Computed values

compound	space group	theory	cell volume V [Å³]	number of formula units Z
Ag2Zn	Fmmm	optB88-vdW	203.3	4